| Crystal | Space group | Method | Result |
|---|---|---|---|
| Na2Bi2S3Se | Imm2 | PET-OMat-S+D3(BJ) (machine-learned potential) | volume of the conventional unit cell (16 atoms) 376.0 Å³ |
| rhombohedral ZnPtAs₂ | R3m, rhombohedral | PW91 | volume of the conventional unit cell (hexagonal axes) 276.2 Å³; number of formula units Z 3; volume per atom 23.02 Å³ |